According to HSE, In7PN4Sb2 [R3m] has a cell volume (hexagonal axes, 42 atoms) of 890.1 Å³.

According to GGA-PBEsol, V7W2Mo2 intermetallic [C2/m] has a unit-cell volume (22 atoms) of 304.2 Å³ and a volume per atom of 13.83 Å³.